First-principles data

PBEsol+DMFT predicts that Fe4CoAs4 (I4/m) has a Sommerfeld coefficient γ of 28.584 mJ/(mol K²).
PBEsol+DMFT predicts that CTi2 (P42/mnm, no. 136) has a Sommerfeld coefficient γ of 5.331 mJ/(mol K²).
PBEsol+DMFT gives Si3TaTi2 (Pmmm, no. 47) a Sommerfeld coefficient γ of 9.636 mJ/(mol K²).
PBEsol+DMFT predicts that BiInNi (F-43m, no. 216) has a Sommerfeld coefficient γ of 3.192 mJ/(mol K²).
PBEsol+DMFT gives MgPt4Ni3Pd (Fmm2) a Sommerfeld coefficient γ of 45.504 mJ/(mol K²).
PBEsol+DMFT predicts that Cu4KP3 (R-3m, no. 166) has a Sommerfeld coefficient γ of 8.320 mJ/(mol K²).
PBEsol+DMFT predicts that Nb3W2 (R-3m) has a Sommerfeld coefficient γ of 9.330 mJ/(mol K²).
PBEsol+DMFT gives I4Pd2SeTe (Pm, no. 6) a Sommerfeld coefficient γ of 2.248 mJ/(mol K²).